DFT results

Li₂MnNiO₈P₂ (P2₁/m, #11) by r2SCAN+U -> unit cell volume (Z = 2) 288.4 Å³